{"compound": "Ba4PtO6 (11-20)", "space_group": "R-3c", "system": "outermost layer 2 Ba, subsurface 2 O", "method": "DFT-r2SCAN", "outer atoms move out from slab middle (Ba) [Å]": -0.15}
{"compound": "zinc tungstate (ZnWO4)", "space_group": "P21/c", "system": "(001) surface, outermost layer O, subsurface O and ZnW", "method": "DFT-r2SCAN", "outer atoms move out from slab middle (O) [Å]": 0.02}